crystal  space group  system  functional  remark  calculated E_gap [eV]
CH7P7O4  Pc  +2% biaxial strain in the (100) plane, other dimensions held  r²SCAN+D3(BJ)  -  1.3
BaC2O4·2H2O  P21/c  -  HSE06  -  5.1
MgCu₂SiSeTe₃  Cm  (001) in-plane biaxial strain of +0.75%  HSE06  -  1.6
Nd₂Br₃  C2/m  -  HSE06  4f levels left out  0.9